Computed values

Calculations on LaNi$_{6}$Si$_{2}$ (Cmcm, no. 63) with r²SCAN yield a total magnetic moment of 0.00 μB per formula unit.
With vdW-DF, we obtain for Ruddlesden-Popper Sr$_{2}$MnO$_{4}$ a magnetic moment of 0.00 μB per formula unit.
With PBEsol+SOC, we obtain for TaCo$_{7}$ (Fm-3m, no. 225) (remark: another spin order may be lower) a total magnetic moment of 8.76 μB per formula unit.
With r²SCAN, we obtain for BaCrSi$_{3}$O$_{9}$ (P-6c2, no. 188) a net moment per formula unit of 0.01 μB.
Calculations on Sc$_{3}$MoO$_{6}$ (R-3, no. 148) with r²SCAN+U yield a total spin moment of 0.00 μB per formula unit.
With optB86b-vdW, we obtain for Ra2LaRuO6 (Fm-3m) (remark: not the ground state) a net moment per formula unit of 2.97 μB.
Calculations on Ag$_{2}$BiCuF$_{8}$ (P-1, no. 2) with r²SCAN+U yield a total spin moment of 0.00 μB/formula unit.
Calculations on Lu$_{5}$NiPb$_{3}$ (P-62m, no. 189) with r²SCAN+rVV10 yield a net magnetic moment per f.u. of 0.00 Bohr magnetons.
Calculations on Li$_{2}$AlC (R3m, no. 160) with r²SCAN yield a total magnetic moment of 0.00 μB per formula unit.
Calculations on Fe$_{2}$PtPd (P4/mmm, no. 123) with PBEsol yield a total magnetic moment per formula unit of 6.67 μB.
Calculations on Ag$_{3}$SbO$_{4}$ (P-43n, no. 218) with r²SCAN yield a magnetic moment per formula unit of 0.00 μB.
Calculations on Ni$_{4}$Pd$_{13}$Sn$_{3}$ (P4mm, no. 99) with r²SCAN (remark: the magnetic order is undecided) yield a total spin moment of 3.82 μB/formula unit.